WO3 [Pm-3m]
functional: PBE
unit cell volume: 55.23 Å³
number of atoms in the cell: 4
volume per atom: 13.81 Å³

PbSn3S4 [Pm-3m, #221]
functional: rev-vdW-DF2
unit-cell volume: 207.6 Å³
number of atoms in the cell: 8

ZrSe3 [Cmcm]
functional: rev-vdW-DF2
cell volume V: 385.7 Å³
number of atoms in the cell: 16
volume per atom: 24.11 Å³

Cd2HgS2Se [P3m1, #156]
functional: PBEsol
volume of the conventional unit cell: 156.9 Å³
number of formula units Z: 1

Zn5La2Si3 [P-4m2, #115]
functional: r2SCAN
cell volume V (Z = 1): 188.3 Å³

Zn2Pd5ScCa2 [P4/mbm, #127]
functional: r2SCAN
cell volume: 359.6 Å³
number of atoms in the cell: 20

Ge7Si [Amm2, #38]
functional: r2SCAN+D3(BJ)
unit cell volume: 355.8 Å³
number of formula units Z: 2

Cd2BaP2 [P-3m1, #164]
functional: PET-MAD-S 1.6+D3(BJ) (machine-learned potential)
unit-cell volume (Z = 1): 126.2 Å³
volume per atom: 25.24 Å³